At the r2SCAN level, CaZn11Al (C2/m) shows a states at the Fermi level of 0.21 per eV per atom. According to B3LYP+SOC, Ba3Al2MoO9 (P-3m1) (at 6 GPa) has a calculated band gap of 3.41 eV. At the r2SCAN level, Y5AgSn3 (P63/mcm) shows a resistivity times mean free path along worst axis of 50.8 ×10⁻¹⁶ Ω m² and a spin polarisation of current of 34 %. At the r2SCAN level, a dilute Al solute in V3GeC (Cmcm) (remark: it replaces Ge) shows a heat of solution at saturation of 0.47 eV and a change of volume of 0.9 Å³ per solute atom.